First-principles data

With r2SCAN+SOC, we obtain for Cu2ZrTeSe2 in C2/m (remark: The undoped crystal's own electrons and holes change the coefficient by 10 μV/K or more up to 10¹⁸ per cm³ at 300 K, up to 10¹⁹ at 600 K and up to 10²⁰ at 900 K, and the second set's often at heavier doping and lower temperature too. Those values hang on the gap, and on giving electrons and holes the same relaxation time. r2SCAN usually makes a gap too narrow. HSE06 gives these bands a gap of 0.57 eV) an undoped electrical conductivity over relaxation time at 300 K of 0.046 ×10¹⁸ per Ω m s, an undoped electrical conductivity over relaxation time at 600 K of 0.82 ×10¹⁸ per Ω m s and an undoped electrical conductivity over relaxation time at 900 K of 2.5 ×10¹⁸ per Ω m s. Calculations on ZrTa2TiSi2 in Cm with DFT (r2SCAN) yield an electron-phonon interaction constant lambda of 0.376 and an electronic MFP λ_e (T = 300 K) of 5.078 nm. Calculations on CmTaO4 in P2/c with DFT (r2SCAN) yield a DOS effective mass m_d* of the conduction band of 4.4 mₑ, a 300 K effective density of conduction-band states N_C of 2.3e+20 per cm³, an energy difference from the first conduction band to the next with the same spin of 0.12 eV, an effective mass of holes of 14 mₑ, a hole DOS mass m_dh of 17 mₑ and an effective density of states at the valence band edge at 300 K of 1.8e+21 per cm³. With DFT (r2SCAN), we obtain for Mg2W3O8 in P63mc (remark: doubtful: the cells may differ in a second way, such as a distortion that only some of them made, so their differences needn't come from the stated change) a lowest ω_opt(Γ) (< 0 if imaginary) of 49.24 cm⁻¹. Calculations on α-elemental nitrogen in Pa-3 (under an applied pressure of 2 GPa) with HSE06+D3 (remark: doubtful: two programs disagree under rVV10) yield a volume of 17.0 A^3/atom. Calculations on YSc2N3 in Immm with DFT (r2SCAN) yield a percent change in lattice parameter a per 1% change in volume of 0.33, a percent change in lattice parameter b per 1% change in volume of 0.34 and a % change in c per 1% change in cell volume of 0.33. Calculations on CsAlP2Se2S5 in C2 with r2SCAN+rVV10 yield an E_hull of 6 meV atom⁻¹, an E_coh of 3.66 eV atom⁻¹ and a density of 3.14 g/cm³. With DFT (r2SCAN), we obtain for Ta2GaN in P63/mmc a Ta 5d electron count per atom (filled states) of 3.7, a band center ε_5d − E_F of occupied Ta states of -3.53 eV, a Ga 4s electron count per atom (filled states) of 1.1, a band center ε_4s − E_F of occupied Ga states of -7.30 eV, a Ga 4p electron count per atom (filled states) of 2.2 and a band center ε_4p − E_F of occupied Ga states of -4.20 eV. With DFT (r2SCAN), we obtain for BaPt3 in R-3m a first-neighbor distance r(Pt–Pt) of 2.65 Å and a first-neighbor distance r(Ba–Pt) of 2.97 Å. Calculations on Y on the As site (YAs) in zircon-type yttrium orthoarsenate with DD-RSH-CAM yield a (4+/3+) charge transition level above the VBM of 1.52 eV, a (4+/3+) charge transition level below the CBM of 6.63 eV, a (-/2-) charge transition level above the VBM of 4.03 eV and a (-/2-) charge transition level below the CBM of 4.12 eV. With DFT (r2SCAN), we obtain for ScHfN2 in R-3m a net magnetization of 0.00 Bohr magnetons per atom. With r2SCAN+U, we obtain for CsNiAsO4 in R-3 an in-plane electron effective mass m*_ab of 0.41 mₑ and a c-axis electron effective mass of 0.52 mₑ.